Compound; Space group; Theory; Reflectance (450 nm) [%]; Reflectance (550 nm) [%]; Reflectance (633 nm) [%]; Reflectance (650 nm) [%]
tetragonal Ir2ZrGa; I4/mmm; r²SCAN; 54; 47; 49; 51